Simulation summary

Bi3TaO7 (C2221, no. 20) by r²SCAN -> bismuth 6s occupation number per atom 1.8, centroid of the occupied Bi 6s PDOS (E_VBM = 0) -8.33 eV, bismuth 6p occupation number per atom 1.3, centroid of the occupied Bi 6p PDOS (E_VBM = 0) -3.96 eV, tantalum 5d occupation number per atom 2.3, centroid of the occupied Ta 5d PDOS (E_VBM = 0) -4.40 eV
VPd14Sn (P4/mmm, no. 123) by r²SCAN -> vanadium 3d occupation number per atom 3.6, DOS-weighted average of E − E_F over occupied V 3d states -1.95 eV, palladium 4d occupation number per atom 9.3, DOS-weighted average of E − E_F over occupied Pd 4d states -2.66 eV, tin 5s occupation number per atom 1.3, DOS-weighted average of E − E_F over occupied Sn 5s states -8.41 eV